1. SrCa3Si4 in Pmm2: r2SCAN shear modulus 38.3 GPa, Young's modulus of elasticity 92.7 GPa, ν 0.21, mass density 2.69 g/cm^3, bulk modulus under hydrostatic loading 52.8 GPa, elastic anisotropy index Aᵁ 0.20
2. Mn$_{2}$Al$_{3}$Si$_{2}$ in Cm: r2SCAN shear modulus 99.7 GPa, Young's modulus of elasticity 236 GPa, ν 0.18, mass density 4.45 g/cm^3, bulk modulus under hydrostatic loading 123 GPa, elastic anisotropy index Aᵁ 0.25
3. LaIrP in I4$_{1}$md: r2SCAN shear modulus 45.6 GPa, Young's modulus of elasticity 123 GPa, ν 0.35, mass density 9.71 g/cm^3, bulk modulus under hydrostatic loading 137 GPa, elastic anisotropy index Aᵁ 0.10
4. C2H7N4O5PZn in P21/c: r2SCAN+rVV10 shear modulus 16.0 GPa, Young's modulus of elasticity 42.0 GPa, ν 0.32, mass density 2.51 g/cm^3, bulk modulus under hydrostatic loading 36.7 GPa, elastic anisotropy index Aᵁ 1.1
5. CaAl$_{4}$Si$_{2}$O$_{10}$(OH)$_{2}$ in Cc: r2SCAN shear modulus 63.7 GPa, Young's modulus of elasticity 160 GPa, ν 0.26, mass density 3.08 g/cm^3, bulk modulus under hydrostatic loading 110 GPa, elastic anisotropy index Aᵁ 0.24 [expt.: density = 3.03 g/cm³ (margarite)]
6. Cs$_{2}$LaSb$_{4}$O$_{12}$Cl in R$\bar{3}$: r2SCAN+rVV10 shear modulus 25 GPa, Young's modulus of elasticity 62 GPa
7. HfTi$_{2}$NiPd$_{3}$As$_{4}$ in Pm: r2SCAN shear modulus 59.1 GPa, Young's modulus of elasticity 155 GPa, ν 0.32, mass density 8.66 g/cm^3, bulk modulus under hydrostatic loading 139 GPa, elastic anisotropy index Aᵁ 0.19
8. TaW$_{3}$ in Immm: r2SCAN shear modulus 131 GPa, Young's modulus of elasticity 341 GPa
9. GdMnGe$_{2}$O$_{7}$ in Cmme: r2SCAN+U shear modulus 72 GPa, Young's modulus of elasticity 186 GPa
10. Hf$_{2}$FePdCu$_{2}$Al$_{2}$ in P$\bar{4}$m2: r2SCAN shear modulus 55.4 GPa, Young's modulus of elasticity 148 GPa, ν 0.34, mass density 9.68 g/cm^3, bulk modulus under hydrostatic loading 151 GPa, elastic anisotropy index Aᵁ 0.63
11. Cd$_{2}$Hf$_{7}$O$_{16}$ in R$\bar{3}$: r2SCAN shear modulus 85 GPa, Young's modulus of elasticity 222 GPa
12. Lu$_{2}$Mg$_{3}$O$_{6}$ in R3m: r2SCAN shear modulus 58 GPa, Young's modulus of elasticity 151 GPa
13. LaSc$_{2}$Ag$_{2}$ in P4/mbm: r2SCAN shear modulus 24.4 GPa, Young's modulus of elasticity 65.1 GPa, ν 0.33, mass density 6.49 g/cm^3, bulk modulus under hydrostatic loading 65.0 GPa, elastic anisotropy index Aᵁ 0.97
14. Cu$_{2}$CdGeSe$_{4}$ in Pc: r2SCAN shear modulus 24.4 GPa, Young's modulus of elasticity 64.8 GPa, ν 0.33, mass density 5.63 g/cm^3, bulk modulus under hydrostatic loading 62.4 GPa, elastic anisotropy index Aᵁ 0.29 [expt.: Cu2CdGeSe4 (α, stannite type, I-42m): density = 5.45 g/cm³]
15. In$_{2}$Rh$_{3}$O$_{8}$ in C2/m: r2SCAN shear modulus 48.3 GPa, Young's modulus of elasticity 132 GPa, ν 0.37, mass density 7.16 g/cm^3, bulk modulus under hydrostatic loading 169 GPa, elastic anisotropy index Aᵁ 0.58
16. Zr$_{3}$O$_{3}$N$_{2}$ in Cm: r2SCAN shear modulus 74.6 GPa, Young's modulus of elasticity 198 GPa, ν 0.32, mass density 5.08 g/cm^3, bulk modulus under hydrostatic loading 188 GPa, elastic anisotropy index Aᵁ 1.1
17. UCo2Ge2 in C2/m: r2SCAN shear modulus 56.5 GPa, Young's modulus of elasticity 148 GPa, ν 0.31, mass density 10.6 g/cm^3, bulk modulus under hydrostatic loading 127 GPa, elastic anisotropy index Aᵁ 0.42
18. Li$_{4}$NbO$_{5}$ in P1: r2SCAN shear modulus 57 GPa, Young's modulus of elasticity 139 GPa
19. Y$_{2}$CTe in P6$_{3}$/mmc: r2SCAN shear modulus 61.3 GPa, Young's modulus of elasticity 150 GPa, ν 0.23, mass density 5.87 g/cm^3, bulk modulus under hydrostatic loading 91.6 GPa, elastic anisotropy index Aᵁ 0.05
20. colusite Cu$_{13}$Ge$_{3}$MoS$_{16}$: r2SCAN shear modulus 35.8 GPa, Young's modulus of elasticity 94.0 GPa, ν 0.31, mass density 4.68 g/cm^3, bulk modulus under hydrostatic loading 84.3 GPa, elastic anisotropy index Aᵁ 0.62
21. BaCo(SeO3)2 in Pnma: r2SCAN+U shear modulus 27.8 GPa, Young's modulus of elasticity 71.7 GPa, ν 0.29, mass density 4.95 g/cm^3, bulk modulus under hydrostatic loading 50.1 GPa, elastic anisotropy index Aᵁ 0.93
22. Sr$_{2}$In$_{3}$Al in P3m1: r2SCAN shear modulus 33.4 GPa, Young's modulus of elasticity 78.7 GPa, ν 0.18, mass density 5.28 g/cm^3, bulk modulus under hydrostatic loading 39.9 GPa, elastic anisotropy index Aᵁ 0.38
23. Zr$_{5}$AlSb$_{3}$ in P6$_{3}$/mcm: r2SCAN shear modulus 72 GPa, Young's modulus of elasticity 179 GPa
24. Mg$_{3}$Au$_{4}$Al$_{7}$ in C2/m: r2SCAN shear modulus 34.8 GPa, Young's modulus of elasticity 93.1 GPa, ν 0.34, mass density 6.98 g/cm^3, bulk modulus under hydrostatic loading 94.4 GPa, elastic anisotropy index Aᵁ 0.41
25. VCr3Rh12 in P4/mmm: r2SCAN shear modulus 148 GPa, Young's modulus of elasticity 369 GPa, ν 0.24, mass density 11 g/cm^3, bulk modulus under hydrostatic loading 240 GPa, elastic anisotropy index Aᵁ 0.42
26. CaCuGa in C2/m: r2SCAN shear modulus 31.1 GPa, Young's modulus of elasticity 79.6 GPa, ν 0.28, mass density 4.91 g/cm^3, bulk modulus under hydrostatic loading 59.3 GPa, elastic anisotropy index Aᵁ 0.68
27. TcFeAl in I4mm: r2SCAN shear modulus 98 GPa, Young's modulus of elasticity 247 GPa
28. Y$_{2}$ScZrP$_{4}$ in P2/m: r2SCAN shear modulus 73.7 GPa, Young's modulus of elasticity 179 GPa, ν 0.22, mass density 4.42 g/cm^3, bulk modulus under hydrostatic loading 106 GPa, elastic anisotropy index Aᵁ 0.45
29. Na8BeAl4Si7O24Cl2 in P-4: r2SCAN shear modulus 32 GPa, Young's modulus of elasticity 81 GPa
30. CaMg$_{3}$Cd$_{2}$Bi$_{2}$Sb$_{2}$ in P2/m: r2SCAN shear modulus 20 GPa, Young's modulus of elasticity 52 GPa
31. Ni$_{7}$Si$_{3}$ in C2/m: r2SCAN shear modulus 76.9 GPa, Young's modulus of elasticity 206 GPa, ν 0.34, mass density 7.76 g/cm^3, bulk modulus under hydrostatic loading 217 GPa, elastic anisotropy index Aᵁ 0.89
32. Sr$_{2}$PdRhO$_{6}$ in C2/m: r2SCAN shear modulus 55.8 GPa, Young's modulus of elasticity 150 GPa, ν 0.35, mass density 6.49 g/cm^3, bulk modulus under hydrostatic loading 161 GPa, elastic anisotropy index Aᵁ 0.92